Task: estimate the DFT (r2SCAN) result for Ga2Zn2CaBa [P-3m1].
Answer: barium 5d density of states at the Fermi energy per eV per barium atom 0.64, calcium 3d density of states at the Fermi energy per eV per calcium atom 0.28, zinc 3d density of states at the Fermi energy per eV per zinc atom 0.009, gallium 4s density of states at the Fermi energy per eV per gallium atom 0.017 and gallium 4p density of states at the Fermi energy per eV per gallium atom 0.50

Q: What does DFT (r2SCAN) give for SnIn14Mg [Amm2]?
A: The indium 5s density of states at the Fermi energy per eV per indium atom is 0.13, the indium 5p density of states at the Fermi energy per eV per indium atom is 0.27, the tin 5s density of states at the Fermi energy per eV per tin atom is 0.090 and the tin 5p density of states at the Fermi energy per eV per tin atom is 0.47.

Task: estimate the DFT (r2SCAN) result for ErCo3P2 [Pmmn].
Answer: erbium 5d density of states at the Fermi energy per eV per erbium atom 0.46, cobalt 3d density of states at the Fermi energy per eV per cobalt atom 0.53 and phosphorus 3p density of states at the Fermi energy per eV per phosphorus atom 0.17

Task: estimate the DFT (r2SCAN) result for Pd4Sr3Ge4 [I-43m].
Answer: strontium 4d density of states at the Fermi energy per eV per strontium atom 0.49, palladium 4d density of states at the Fermi energy per eV per palladium atom 0.39, germanium 4s density of states at the Fermi energy per eV per germanium atom 0.036 and germanium 4p density of states at the Fermi energy per eV per germanium atom 0.68